DFT results

DFT-r2SCAN predicts that ScCo2Zn in Cmcm, no. 63 has a B0 of 112 GPa.
r²SCAN+rVV10 shifted to the HSE06 gap gives Si2H6Se in P4_32_12, no. 96 a n(E ⊥ c) at 589 nm of 1.87 and a refractive index along the c axis at 589 nm of 1.94.
DFT-r2SCAN predicts that CaP7 in P2_1/c, no. 14 has an elastic modulus c11 of 68.7 GPa, an elastic modulus c12 of 27.0 GPa, an elastic modulus c13 of 34.0 GPa, an elastic modulus c22 of 135 GPa, an elastic modulus c23 of 21.3 GPa and an elastic modulus c33 of 60.2 GPa.
vdW-DF2 predicts that Cd substituting for Ag in BaMg2AgZn in I4mm (1 in 9) (remark: doubtful: it includes the strain energy of another functional's geometry) has a substitution energy E_sub of 0.13 eV.
DFT (LDA) predicts that Pb3Cu2O5 in Immm, no. 71 (remark: doubtful: it includes the strain energy of another functional's geometry) has an E_f of -1.02 eV atom⁻¹.
r²SCAN+U+rVV10 gives CoSiF6·6H2O in P-1, no. 2 a spin splitting between the valence band edges of 0.50 eV and a conduction band edge splitting ΔEc between spin channels of 0.73 eV.
DFT-r2SCAN gives LaIrPtIn5 in Imm2, no. 44 an orbital-resolved DOS at EF for La 5d (eV⁻¹ per La atom) of 0.33, an orbital-resolved DOS at EF for La 4f (eV⁻¹ per La atom) of 0.086, an orbital-resolved DOS at EF for Ir 5d (eV⁻¹ per Ir atom) of 0.35, an orbital-resolved DOS at EF for Pt 5d (eV⁻¹ per Pt atom) of 0.15, an orbital-resolved DOS at EF for In 5s (eV⁻¹ per In atom) of 0.036 and an orbital-resolved DOS at EF for In 5p (eV⁻¹ per In atom) of 0.20.
DFT-HSE06 gives FeInUS3 in Cmcm, no. 63 a theoretical band gap Eg of 0.00 eV.
DFT-r2SCAN gives NbWAl6 in P4/mmm, no. 123 a B0 of 147 GPa.
Boltzmann equation in the hybrid HSE06 gives AgFeS2 in I-42d (temperature: 300) an average phonon linewidth as a percentage of frequency at 300 K from a BTE calculation at the HSE06 level of 4.80 % and a κC/(κP + κC) at 300 K (phonon BTE, HSE06) of 7.00 %.
DFT-r2SCAN gives Sc2HfCu in P4/mmm an orbital-resolved DOS at EF for Sc 3d (eV⁻¹ per Sc atom) of 0.88, an orbital-resolved DOS at EF for Hf 5d (eV⁻¹ per Hf atom) of 1.25 and an orbital-resolved DOS at EF for Cu 3d (eV⁻¹ per Cu atom) of 0.066.
DFT-r2SCAN predicts that IrPtB in P2_1/m, no. 11 has a Fermi-level density of states g(EF) in the presence of SOC of 0.35 per eV per atom and a SOC-corrected cohesive energy of 6.11 eV atom⁻¹.
DFT-r2SCAN predicts that TiP4O12 in C2/c, no. 15 has an elastic modulus c11 of 108 GPa, an elastic modulus c12 of 19.8 GPa, an elastic modulus c13 of 2.6 GPa, an elastic modulus c22 of 69.7 GPa, an elastic modulus c23 of 6.3 GPa and an elastic modulus c33 of 51.0 GPa.
DFT-PBEsol predicts that Rb2VF4 in I4/mmm, no. 139 (↑↑ spin arrangement) has a maximum local spin moment of 2.644 μ_B.
DFT-r2SCAN gives CaTi3N in P4/mmm a maximum on-site magnetic moment of 0.79 μ_B, a saturation magnetization of 0.00 T, an absolute value of the spin polarization at EF of 0.00 % and a ferromagnetic stabilization energy relative to the lowest competing magnetic order of -44 meV per magnetic atom.
DFT-r2SCAN gives La2Ni3Si2 in P2_1/c, no. 14 a ρλ along the worst axis of 41.2 ×10⁻¹⁶ Ω m².
r²SCAN + spin-orbit coupling predicts that electrons in Cs2Al2O(AsO4)2 in P-1, no. 2 has a Seebeck coefficient at 600 K and a carrier concentration of 1e+18 cm⁻³ of -491 μV K⁻¹, a Seebeck coefficient at 600 K and a carrier concentration of 1e+19 cm⁻³ of -295 μV K⁻¹ and a Seebeck coefficient at 600 K and a carrier concentration of 1e+20 cm⁻³ of -122 μV K⁻¹.
DFT-r2SCAN gives ErIrGe in Pnma, no. 62 a G-modulus of 74 GPa and a Young's modulus of elasticity of 190 GPa.
DFT-r2SCAN gives VGaAsO in P4/nmm, no. 129 a maximum spin moment within an atomic sphere of 1.82 μ_B.
DFT-r2SCAN predicts that LiErSn in P63mc has a plasma frequency of 1.91 eV, a square root of the mean-square Fermi velocity of 4.15 ×10⁵ m/s, a resistivity–mean free path product (ρλ) of 60.1 ×10⁻¹⁶ Ω m², a minimum plasma frequency of 1.69 eV, an ωp,max of 2.01 eV and a ρλ product along the best axis of 57.0 ×10⁻¹⁶ Ω m².
DFT-r2SCAN gives CaNi2Sb in R-3m, no. 166 an elastic modulus c11 of 193 GPa, an elastic modulus c12 of 83.7 GPa, an elastic modulus c13 of 24.6 GPa, an elastic modulus c33 of 90.5 GPa, an elastic modulus c44 of 16.7 GPa and an elastic modulus c14 of -2.5 GPa.
DFT-r2SCAN predicts that RbInO in C2/m, no. 12 has an E_f of -1.23 eV atom⁻¹.
DFT-r2SCAN gives Sr2MgIr3Sb4 in P-4m2, no. 115 an average volume per atom of 23.1 Å3/atom.
r²SCAN with HSE06 band edges gives Ir on Ti's site in rutile TiO2 in P42/mnm (remark: further charges may be stable) a number of unpaired electrons (q = +2) of 3, a number of unpaired electrons (q = +1) of 2, a number of unpaired electrons (q = 0) of 1 and a number of unpaired electrons (q = -1) of 0.00.
DFT-r2SCAN gives Sc3Rh2Au in P4/mmm, no. 123 a real dielectric function ε1(633 nm) of -5.2 and an ε″(633 nm) of 8.1.
r²SCAN+rVV10 and r²SCAN predicts that PO2F in P2_12_12_1, no. 19 has an elastic modulus c11 of 91.3 GPa, an elastic modulus c12 of 24.5 GPa, an elastic modulus c13 of 25.5 GPa, an elastic modulus c22 of 29.6 GPa, an elastic modulus c23 of 6.0 GPa and an elastic modulus c33 of 43.4 GPa.
DFT-r2SCAN predicts that Co4Ni7Ir in P-1, no. 2 has a saturation magnetization of 1.17 T and a Fermi-level spin polarization of -61 %.
DFT-HSE06 gives the (011) facet of Sn3GeO8 in Immm, no. 71 (terminated by 2 O, with 2 Sn beneath, from the bulk band edges) a surface ionization potential (IP) of 9.32 eV.
the RPA on a second structure type (on r²SCAN's orbitals) predicts that LiAt in Fm-3m (type: zinc blende) has a ΔE_RPA (zinc blende − this structure) of -1 meV per atom and an abs(ΔE_RPA) relative to the zincblende (ZB) phase of 1 meV per atom.
DFT-r2SCAN gives PbCd2SSe2 in P3m1, no. 156 a ρ of 7.162 g/cm3, a mean distance to the closest neighbouring atom of 2.838 Å, a unit-cell parameter a of 4.077 Å, a cell length c of 10.02 Å and an average distance from the Pb site to its 6 nearest neighbors of 3.005 Å.
DFT-PBEsol predicts that Sc2AlSiGe in Imm2 has a DOS within ~0.2 eV of EF of 0.497 states/eV per atom, a G_VRH of 64.82 GPa, an E_VRH of 159.9 GPa, a Poisson's ratio νH in the Hill approximation of 0.233, an aggregate compressional wave velocity VP of 6.742 km s⁻¹ and a polycrystalline transverse sound velocity of 3.976 km s⁻¹.
DFT-r2SCAN gives TiPd3Sn in Cmcm, no. 63 a Fermi-level density of states g(EF) in the presence of SOC of 0.40 per eV per atom.